DFT results

1. BeZnGe2As4 in I-42m, positive charge carriers (holes): HSE06 with spin–orbit coupling Seebeck coefficient S at T = 600 K and doping concentration 1e+18 cm⁻³ 284 uV/K, Seebeck coefficient S at T = 600 K and doping concentration 1e+19 cm⁻³ 325 uV/K, Seebeck coefficient S at T = 600 K and doping concentration 1e+20 cm⁻³ 176 uV/K, Seebeck coefficient S at T = 600 K and doping concentration 1e+21 cm⁻³ 69 uV/K
2. AuBS2 in C2/c, positive charge carriers (holes): HSE06 with spin–orbit coupling Seebeck coefficient S at T = 600 K and doping concentration 1e+18 cm⁻³ 605 uV/K, Seebeck coefficient S at T = 600 K and doping concentration 1e+19 cm⁻³ 408 uV/K, Seebeck coefficient S at T = 600 K and doping concentration 1e+20 cm⁻³ 218 uV/K, Seebeck coefficient S at T = 600 K and doping concentration 1e+21 cm⁻³ 65 uV/K
3. orthorhombic NaTaO3 in Pnma, electrons: r2SCAN with spin–orbit coupling Seebeck coefficient S at T = 600 K and doping concentration 1e+18 cm⁻³ -647 uV/K, Seebeck coefficient S at T = 600 K and doping concentration 1e+19 cm⁻³ -450 uV/K, Seebeck coefficient S at T = 600 K and doping concentration 1e+20 cm⁻³ -267 uV/K, Seebeck coefficient S at T = 600 K and doping concentration 1e+21 cm⁻³ -115 uV/K
4. HfS3 in Cmcm, electron transport: r2SCAN with spin–orbit coupling Seebeck coefficient S at T = 600 K and doping concentration 1e+18 cm⁻³ -597 uV/K, Seebeck coefficient S at T = 600 K and doping concentration 1e+19 cm⁻³ -399 uV/K, Seebeck coefficient S at T = 600 K and doping concentration 1e+20 cm⁻³ -210 uV/K, Seebeck coefficient S at T = 600 K and doping concentration 1e+21 cm⁻³ -89 uV/K